DFT results

amorphous silicon aluminum oxide (Al/(Si+Al) = 0.26)
functional: r2SCAN+rVV10
remark: a learned potential made the glass; the cells have voids
vibrational entropy at 300 K: 1.71 k_B per atom
ZPE: 101 meV per atom

amorphous tin zinc tungsten oxide (Zn/(Sn+Zn+W) = 0.32, W/(Sn+Zn+W) = 0.16)
functional: r2SCAN+rVV10
remark: a learned potential made the glass
vibrational entropy at 300 K: 2.55 k_B per atom
ZPE: 67.7 meV per atom

amorphous La56Al33Zr11 oxide
functional: r2SCAN+rVV10
remark: a learned potential made the glass
vibrational entropy at 300 K: 2.63 k_B per atom
ZPE: 64.6 meV per atom

amorphous Ge-Te-As-Sb (31 at.% Te, 17 at.% As and 10 at.% Sb, balance Ge)
functional: r2SCAN+rVV10
remark: a learned potential made the glass
vibrational entropy at 300 K: 5.09 k_B per atom
ZPE: 24.1 meV per atom